Computed values

Formula  Space group  Method  Remark  Magnetic moment [μB per formula unit]
BaNiS2  P4/nmm  r2SCAN+rVV10  -  0.00
Heusler AlCo2Ta  -  vdW-DF-cx  -  1.69
Li2Na3Ge2S5  P-1  r²SCAN  -  0.00
ZrGdAs  I4/mmm  r²SCAN  -  0.00
Co2O5S  I4_1/amd  r2SCAN+U  -  0.00
Cr2K2O7  C2/m  r²SCAN  -  0.00
NiPdCo2Fe4  P4mm  vdW-DF  another spin order may be lower  15.32
V2TeO7  P2_12_12_1  r²SCAN  -  0.00
cubic ReK2Br6  -  PBE  -  0.00
FeMnMgS3  P1  r2SCAN+rVV10  the magnetic order is undecided  0.67
Cu2Ga4O7  C2/m  r2SCAN+U+rVV10  -  0.00
CoNa3K3O4  P6_3mc  PBE+U  another spin order may be lower  3.00